Calculated properties

- MgPt3In2 (P2/m): r2SCAN mean Bader basin volume (Mg) 5.3 Å³, mean Bader basin volume (Pt) 22.4 Å³, mean Bader basin volume (In) 14.8 Å³
- zinc-blende GaAs (F-43m), Si on Ga's site next to Si on Ga's site: HSE06 binding energy (positive if they attract) (Si_Ga(+1) + Si_Ga(+1) → Si_Ga–Si_Ga(+2)) -0.31 eV
- NiDy2As2 (#194): r2SCAN + SOC (remark: The undoped crystal's own electrons and holes change the coefficient by 10 μV/K or more up to 10²¹ per cm³ at 300 K, up to 10²¹ at 600 K and up to 10²¹ at 900 K, and the second set's often at heavier doping and lower temperature too. Those values, of which some even have their sign reversed, hang on the overlap, and on giving electrons and holes the same relaxation time. r2SCAN can close a real gap. In the DFT code and without spin-orbit coupling, HSE06 gives these bands no gap) undoped Seebeck coefficient with scattering by density of states (300 K) 12 μV/K, undoped Seebeck coefficient with scattering by density of states (600 K) 13 μV/K, undoped Seebeck coefficient with scattering by density of states (900 K) 11 μV/K
- Ni2MgO4 (#88): r2SCAN+U mean linear thermal expansion (100 K) 1.1 ppm/K, mean linear thermal expansion (200 K) 4.3 ppm/K, mean linear thermal expansion (300 K) 6.3 ppm/K, mean linear thermal expansion (400 K) 7.3 ppm/K, mean linear thermal expansion (500 K) 7.9 ppm/K, mean linear thermal expansion (700 K) 8.5 ppm/K
- (NO2)BiF6 (Cmmm): r2SCAN+rVV10 electron mass (along c) 0.87 m_e, electron mass (along b) 0.99 m_e, electron mass (along a) 1.2 m_e
- AlGaCu2Te4 (#82), V_{Al}, defect formation energy minimized over growth conditions: r2SCAN+rVV10 with HSE06 band edges formation energy with Fermi level in mid gap 0.90 eV
- TiSi2C3 (Cmc21): PBEsol formation energy -0.17 eV/atom
- Bi2Sr2Ba2O (#139): r2SCAN shifted to the HSE06 gap + SOC refractive index at long wavelengths 3.09, electronic permittivity 9.55, refractive index at 589 nm 3.59, birefringence at long wavelengths 0.366, birefringence at 589 nm 0.448, onset of direct absorption at 1 per μm 0.50 eV
- Nb2InC MAX phase (P63/mmc): r2SCAN plasma energy (a) 4.7 eV, plasma energy (c) 3.2 eV
- TaLa6O12 (#148): rMS-RPBEl density of states within about 0.4 eV of the Fermi level 0.879 states/eV per atom
- K2Hf2S5 (C2/c): a photodiode's simulation (drift-diffusion, with HSE06's gap and carriers and r2SCAN+rVV10's spectrum) (remark: for evenly absorbed light, since the calculation absorbs none) photodiode bandwidth 0.825 GHz, saturation current density 235.9 A/cm²
- CrB6H16 (#2): r2SCAN+rVV10 mean spins with what they induce (Cr) 4 μB
- KNa2O2H (#107), V_{K}, defect formation energy minimized over growth conditions: r2SCAN with HSE06 band edges (remark: further charges may be stable) formation energy with Fermi level in mid gap 0.30 eV
- OsLaO5 (#15): r2SCAN mean electron effective mass 2.30 m_e
- ScHfTaO6 (P42nm): r2SCAN gap slope with pressure 16.5 meV/GPa, calculated gap slope with log volume -3.57 eV, calculated least direct gap slope with log volume -2.37 eV, hydrostatic bulk modulus 216 GPa
- Al8Pt3Ni (#221): SevenNet-0 (machine-learned potential) bulk modulus 110 GPa
- SnTi5Mg4O16 (#8): r2SCAN electronic permittivity by r2SCAN 4.36
- SnZrSrBaO6 (#216): r2SCAN (remark: has imaginary modes) electronic permittivity 4.12, refractive index 2.03, birefringence 0.000, reflectance below the gap 0.115, electronic polarisability 17.2 Å³ per formula unit, highest polar longitudinal frequency 741 cm-1
- AlGaPt2Ca (#119): r2SCAN states at the Fermi level 0.40 per eV per atom
- Zr2Ru3Sb2 (R3m), (01-12) surface, ending in Ru over 2 Zr, from the bulk band edges: r2SCAN surface electron affinity 2.93 eV
- PtRhRu2La6 (#146): r2SCAN (remark: metallic, and in good metals electrons carry most of the heat) bulk over shear modulus 3.14, longitudinal sound speed 3.12 km/s, transverse sound speed 1.48 km/s, mean sound speed 1.66 km/s, Debye temperature 160 K, minimum lattice thermal conductivity 0.35 W/(m K)
- La2TeS2 (#164), n-type carriers: r2SCAN + SOC Seebeck coefficient at 300 K (doping 1e+18 per cm³) -500 μV/K, Seebeck coefficient at 300 K (doping 1e+19 per cm³) -304 μV/K, Seebeck coefficient at 300 K (doping 1e+20 per cm³) -129 μV/K, Seebeck coefficient at 300 K (doping 1e+21 per cm³) -42 μV/K
- Rb2PtAs2 (Cmcm): r2SCAN+rVV10 electrons per atom (filled shells, As 4p) 3.9, band centre from the valence band top (filled shells, As 4p) -3.05 eV
- Pt2LaBa (#166): r2SCAN daylight through a 10 nm film 41 %, width of hyperbolic range 0.00 eV, mean interband ε2 from 800 to 2500 nm 2.9
- Cd3TeS2 (Fdd2): r2SCAN+rVV10 formation energy -0.67 eV/atom
- Hg2Zn3Te5 (I-4m2), +3% biaxial strain in the (001) plane, other dimensions held: Stillinger-Weber (force field) energy relative to the unstrained cell 18.16 meV/atom, mean in-plane stress, positive in tension 3.047 GPa
- TiZnMgO4 (#8): HSE06+BSE binding energy of the lowest direct exciton 0.864 eV, energy of the lowest bright exciton 3.493 eV, reflectance at 589 nm 13.64 %, refractive index at 589 nm 2.171
- Zn2CuNi (#123): r2SCAN density 8.76 g/cm³, energy above competing phases 10 meV/atom, cohesive energy 3.04 eV/atom, states at Fermi level 0.42 per eV per atom
- Al9Sr2Ba (#166): r2SCAN reflectance (450 nm) 65 %, reflectance (550 nm) 63 %, reflectance (633 nm) 66 %, reflectance (650 nm) 66 %
- Ni2VS4 (Imma): r2SCAN mean Bader basin volume (Ni) 11.0 Å³, mean Bader basin volume (V) 9.0 Å³, mean Bader basin volume (S) 20.1 Å³
- Al3Ag7(501) slab (#59): r2SCAN work function 4.44 eV
- Mg4NiPt3 (I4/mmm): r2SCAN plasma frequency 6.44 eV, rms Fermi velocity 8.45 ×10⁵ m/s, resistivity times mean free path 10.6 ×10⁻¹⁶ Ω m², lowest plasma frequency 5.42 eV, highest plasma frequency 6.90 eV, resistivity times mean free path along best axis 8.80 ×10⁻¹⁶ Ω m²